compound  space group  case  method  volume [Å³ per atom]
TaCoPt2Al4  P4/mmm  -  GGA-PBEsol  14.2
LaCo$_2$Ga$_5$  Immm  -  r²SCAN  16.8
Sc2MgZn  P4/mmm  -  r²SCAN  20.9
Rb$_3$VF$_6$  P$\bar{1}$  -  r2SCAN+U  18.5
CuSbF$_5$  C2/c  -  r2SCAN+U+rVV10  14.1
Al$_3$P$_2$As  I$\bar{4}$m2  (001) plane strained biaxially by +1.5%  HSE06  21.5
RhAuCu4  F-43m  -  MS-B86bl  12.7
NaLiNbCl6  P-31c  -  r2SCAN+rVV10  23.2
CuGa2Te4  I-42m  started as Fmm2  GGA-PBEsol  28.1
Pd6InGe  Fmmm  -  GGA-PBEsol  15.1
K$_2$NaAcCl$_6$  P2$_1$/c  -  r2SCAN+rVV10  30.0
OsAlO$_4$  P2$_1$/c  -  LDA  9.6